Calculated properties

At the r2SCAN+D4 level, CsCl-type TiCo shows a magnetic moment per formula unit of 0.89 μB.

According to DFT-r2SCAN, La4Ni3Pt3Mn2Si8 (C2) (remark: another spin order may be lower) has a M<sub>tot</sub> per f.u. of 6.89 Bohr magnetons.

At the DFT-r2SCAN level, Cu3Hf3S8 (R-3m) shows a magnetic moment of 0.00 μB per formula unit.

According to HISS, Sr<sub>4</sub>IrRuO<sub>8</sub> (Cmmm) (remark: another spin order may be lower) has a net magnetic moment of 3.00 μB/formula unit.

At the DFT-r2SCAN level, potassium permanganate (Pnma) shows a total magnetic moment of 0.00 μB per formula unit.

According to DFT-PBE, FePdAgIn (F-43m) (remark: another spin order may be lower) has a total magnetic moment of 3.15 μB/formula unit.

According to vdW-DF3-opt2, CsCl-type ZrRu has a net magnetic moment of 0.00 μB per formula unit.

According to DFT-r2SCAN, cubanite (CuFe<sub>2</sub>S<sub>3</sub>) (Pnma) has a magnetic moment per formula unit of 0.00 μB.

According to PBE+U, Ca3MnVO6 (R-3c) (remark: another spin order may be lower) has a net magnetic moment of 4.00 μB/formula unit.

At the r2SCAN+U+rVV10 level, Cu<sub>2</sub>AlSi<sub>4</sub>O<sub>11</sub>(OH) (P1) (remark: the magnetic order is undecided) shows a total spin moment per formula unit of 2.0 μB.

At the DFT-r2SCAN level, NiZnP (Pnma) shows a total magnetic moment of 0.00 μB/formula unit.

According to DFT-r2SCAN, Sc<sub>6</sub>N<sub>5</sub> (C2/m) has a net magnetic moment of 0.00 μB/formula unit.

At the r2SCAN+rVV10 level, sodium hexafluoroplumbate (P4<sub>2</sub>/mnm) shows a magnetic moment per formula unit of 0.00 μB.

According to r2SCAN+rVV10, ThGeO4 (I41/a) has a total spin moment of 0.00 μB/formula unit.

At the DFT-r2SCAN level, MnFeIrGa (F-43m) shows a total spin moment of 0.00 μB/formula unit.

According to DFT-r2SCAN, NbMn<sub>5</sub>Ru<sub>4</sub> (Cmmm) has a M<sub>tot</sub> per f.u. of 0.00 Bohr magnetons.

According to DFT-HSE06, lutetium stannate (P4<sub>1</sub>2<sub>1</sub>2) has a total magnetic moment of 0.00 μB/formula unit.

According to r2SCAN+rVV10, Ag<sub>3</sub>NbTe<sub>4</sub> (P-43m) has a total magnetic moment per formula unit of 0.00 μB.

At the DFT-r2SCAN level, Th<sub>2</sub>SnO<sub>5</sub> (P2<sub>1</sub>/m) shows a magnetic moment of 0.00 μB per formula unit.

According to r2SCAN+U+rVV10, BaTmCo<sub>4</sub>O<sub>7</sub> (P1) (remark: 4f moments left out; the magnetic order is undecided) has a magnetic moment of 0.00 μB per formula unit.

According to DFT-PBE, Pt6Bi2P (I4/mmm) has a total magnetic moment of 0.00 μB per formula unit.

At the DFT-HSE06 level, NbNiPt (Pma2) (remark: another spin order may be lower) shows a magnetic moment of 1.30 μB/formula unit.

According to optB88-vdW, TaMnPb2Si2 (C2/m) (remark: another spin order may be lower) has a magnetic moment per formula unit of 3.23 μB.

According to vdW-DF-cx, GdPdBi (F-43m) (remark: in its own antiferromagnetic order) has a total magnetic moment of 0.00 μB per formula unit.